Calculated properties

Pb₂SnTiO₆ in P4/mmm by GGA-PBEsol -> unit cell volume 128.1 Å³, number of formula units Z 1
In₂AlGaO₆ in R3 by SevenNet-0 (machine-learned potential) -> unit cell volume (hexagonal axes) 331.9 Å³, number of formula units Z 3, volume per atom 11.06 Å³
HfC in P6₃/mmc by PET-OMat-S (machine-learned potential) -> unit cell volume 59.51 Å³, number of atoms in the cell 4
Cs₂CuTaS₄ in Fddd by r²SCAN+rVV10 -> unit cell volume (64 atoms) 1927 Å³, volume per atom 30.11 Å³